First-principles data

Task: estimate the HSE06 result for La on Zr's site next to a vacancy of O in HfZrO4 (Pc) (an ordered alloy).
Answer: association energy (isolated defects minus complex) for Fermi energy at mid-gap 1.19 eV, association energy (isolated defects minus complex) for Fermi energy at the conduction band edge 0.27 eV and association energy (isolated defects minus complex) for neutral pair from neutral constituents 4.12 eV

Task: estimate the PBE0 result for the (Sn<sub>Hf</sub> + F<sub>i</sub>) complex in monoclinic hafnium oxide (P2<sub>1</sub>/c, no. 14) (remark: Sn_Hf–F_i can rearrange into a lower defect; the host may rearrange around F_i(0); F_i can rearrange into a lower defect).
Answer: association energy (isolated defects minus complex) for (Sn<sub>Hf</sub>-F<sub>i</sub>)<sup>×</sup> from Sn<sub>Hf</sub><sup>×</sup> + F<sub>i</sub><sup>×</sup> -0.03 eV